Computed values

We ran r2SCAN on K7Nb(SO4)6 (R-3) and found that its electron density of states mass is 29 m_e, its effective density of conduction states at 300 K is 4e+21 per cm³, its distance to the next conduction band is 0.00 eV, its hole density of states mass is 34 m_e, its effective density of valence states at 300 K is 4.9e+21 per cm³ and its distance to the next valence band is 0.00 eV. When CsKMgH4 (Cmcm) is calculated with r2SCAN, the electron density of states mass is 1.1 m_e, the effective density of conduction states at 300 K is 3e+19 per cm³, the distance to the next conduction band is 0.85 eV, the hole mass is 1.8 m_e, the hole density of states mass is 5.5 m_e and the effective density of valence states at 300 K is 3.2e+20 per cm³. We ran r2SCAN on laffittite (AgHgAsS3) and found that its electron density of states mass is 0.73 m_e, its effective density of conduction states at 300 K is 1.6e+19 per cm³, its distance to the next conduction band is 0.85 eV, its hole mass is 1.4 m_e, its hole density of states mass is 2.2 m_e and its effective density of valence states at 300 K is 7.9e+19 per cm³. We ran r²SCAN+rVV10 on Y5AgSe8 (F-43m) and found that its electron density of states mass is 1.1 m_e, its effective density of conduction states at 300 K is 2.7e+19 per cm³, its distance to the next conduction band is 0.00 eV, its hole mass is 1.6 m_e, its hole density of states mass is 4.5 m_e and its effective density of valence states at 300 K is 2.4e+20 per cm³. We ran r²SCAN+rVV10 on CsNpSe2 (P63/mmc) and found that its electron density of states mass is 0.70 m_e, its effective density of conduction states at 300 K is 1.5e+19 per cm³, its distance to the next conduction band of its spin is 0.22 eV, its distance to the conduction bottom of the other spin is 0.42 eV, its hole mass is 1.3 m_e and its hole density of states mass is 0.89 m_e. We ran r2SCAN on hexagonal trilithium phosphide and found that its electron density of states mass is 0.51 m_e, its effective density of conduction states at 300 K is 9e+18 per cm³, its distance to the next conduction band is 4.28 eV, its hole mass is 1.1 m_e, its hole density of states mass is 2.0 m_e and its effective density of valence states at 300 K is 7.1e+19 per cm³. When La3Al2CrO9 (P-3m1) is calculated with r²SCAN+U, the electron density of states mass is 0.94 m_e, the effective density of conduction states at 300 K is 2.3e+19 per cm³, the distance to the next conduction band of its spin is 0.00 eV, the hole mass is 5.9 m_e, the hole density of states mass is 11 m_e and the effective density of valence states at 300 K is 9.4e+20 per cm³. We ran r2SCAN on RbAg2F7 (C2/c) and found that its electron density of states mass is 11 m_e, its effective density of conduction states at 300 K is 9e+20 per cm³, its distance to the next conduction band is 0.01 eV, its hole mass is 6.9 m_e, its hole density of states mass is 7.6 m_e and its effective density of valence states at 300 K is 5.3e+20 per cm³. When Rb2TlCl3 (Immm) is calculated with r²SCAN+rVV10, the electron density of states mass is 2.0 m_e, the effective density of conduction states at 300 K is 6.9e+19 per cm³, the distance to the next conduction band is 0.07 eV, the hole mass is 1.2 m_e, the hole density of states mass is 7.6 m_e and the effective density of valence states at 300 K is 5.2e+20 per cm³. We ran r²SCAN+U on LiCrV(PO4)2(OH)2 (P1) and found that its electron density of states mass is 5.9 m_e, its effective density of conduction states at 300 K is 3.6e+20 per cm³, its distance to the next conduction band of its spin is 0.17 eV, its distance to the conduction bottom of the other spin is 0.84 eV, its hole mass is 4.2 m_e and its hole density of states mass is 4.3 m_e. When Cs4Y3ScSe8 (R-3m) is calculated with r²SCAN+rVV10, the electron density of states mass is 0.86 m_e, the effective density of conduction states at 300 K is 2e+19 per cm³, the distance to the next conduction band is 0.02 eV, the hole mass is 0.73 m_e, the hole density of states mass is 1.5 m_e and the effective density of valence states at 300 K is 4.6e+19 per cm³. We ran r²SCAN+rVV10 on Rb2NaCmBr6 (Fm-3m) and found that its electron density of states mass is 16 m_e, its effective density of conduction states at 300 K is 1.7e+21 per cm³, its distance to the next conduction band of its spin is 0.13 eV, its distance to the conduction bottom of the other spin is 0.86 eV, its hole mass is 2.6 m_e and its hole density of states mass is 4.7 m_e. When La2GeO4Se (Pbcm) is calculated with r2SCAN, the electron density of states mass is 3.7 m_e, the effective density of conduction states at 300 K is 1.8e+20 per cm³, the distance to the next conduction band is 0.00 eV, the hole mass is 1.0 m_e, the hole density of states mass is 4.6 m_e and the effective density of valence states at 300 K is 2.4e+20 per cm³. When SrAu2GeS4 (I222) is calculated with r²SCAN+rVV10, the electron density of states mass is 0.31 m_e, the effective density of conduction states at 300 K is 4.4e+18 per cm³, the distance to the next conduction band is 1.56 eV, the hole mass is 0.53 m_e, the hole density of states mass is 0.64 m_e and the effective density of valence states at 300 K is 1.3e+19 per cm³. When KNa2InF6 (R3) is calculated with r2SCAN, the electron density of states mass is 0.64 m_e, the effective density of conduction states at 300 K is 1.3e+19 per cm³, the distance to the next conduction band is 4.54 eV, the hole mass is 48 m_e, the hole density of states mass is 45 m_e and the effective density of valence states at 300 K is 7.7e+21 per cm³. We ran r²SCAN+rVV10 on Tl4PbI6 (Pbam) and found that its electron density of states mass is 0.41 m_e, its effective density of conduction states at 300 K is 6.5e+18 per cm³, its distance to the next conduction band is 0.00 eV, its hole mass is 0.86 m_e, its hole density of states mass is 1.5 m_e and its effective density of valence states at 300 K is 4.5e+19 per cm³. When magnesium chromate(VI) (MgCrO4) (Cmcm) is calculated with r2SCAN, the electron density of states mass is 3.4 m_e, the effective density of conduction states at 300 K is 1.6e+20 per cm³, the distance to the next conduction band is 0.17 eV, the hole mass is 2.3 m_e, the hole density of states mass is 2.8 m_e and the effective density of valence states at 300 K is 1.2e+20 per cm³. We ran r²SCAN+rVV10 on RbAlBr6 (P1) and found that its electron density of states mass is 8.7 m_e, its effective density of conduction states at 300 K is 6.5e+20 per cm³, its distance to the next conduction band is 2.53 eV, its hole mass is 4.7 m_e, its hole density of states mass is 6.1 m_e and its effective density of valence states at 300 K is 3.7e+20 per cm³. When KTlPb2Cl6 (R3) is calculated with r²SCAN+rVV10, the electron density of states mass is 7.5 m_e, the effective density of conduction states at 300 K is 5.1e+20 per cm³, the distance to the next conduction band is 0.05 eV, the hole mass is 0.76 m_e, the hole density of states mass is 0.73 m_e and the effective density of valence states at 300 K is 1.6e+19 per cm³. When Na2USn2S6 (C2/m) is calculated with r²SCAN+rVV10, the electron density of states mass is 30 m_e, the effective density of conduction states at 300 K is 4.1e+21 per cm³, the distance to the next conduction band is 0.13 eV, the hole mass is 1.2 m_e, the hole density of states mass is 3.6 m_e and the effective density of valence states at 300 K is 1.7e+20 per cm³. When Ag3ClF3 (P-1) is calculated with r2SCAN, the electron density of states mass is 8.1 m_e, the effective density of conduction states at 300 K is 5.8e+20 per cm³, the distance to the next conduction band of its spin is 1.40 eV, the hole mass is 3.2 m_e, the hole density of states mass is 5.0 m_e and the effective density of valence states at 300 K is 2.8e+20 per cm³. When K3LaPu2Se6 (C2/m) is calculated with r²SCAN+rVV10, the electron density of states mass is 18 m_e, the effective density of conduction states at 300 K is 1.9e+21 per cm³, the distance to the next conduction band of its spin is 0.00 eV, the hole density of states mass is 18 m_e, the effective density of valence states at 300 K is 2e+21 per cm³ and the distance to the next valence band of its spin is 0.00 eV. We ran r²SCAN+U on Ce2AlVO6 (P21/c) and found that its electron density of states mass is 3.3 m_e, its effective density of conduction states at 300 K is 1.5e+20 per cm³, its distance to the next conduction band of its spin is 0.02 eV, its distance to the conduction bottom of the other spin is 1.11 eV, its hole mass is 15 m_e and its hole density of states mass is 6.8 m_e. We ran r²SCAN+U on CeScCl5 (P21/m) and found that its electron density of states mass is 17 m_e, its effective density of conduction states at 300 K is 1.8e+21 per cm³, its distance to the next conduction band of its spin is 0.00 eV, its distance to the conduction bottom of the other spin is 0.16 eV, its hole mass is 9.0 m_e and its hole density of states mass is 8.0 m_e.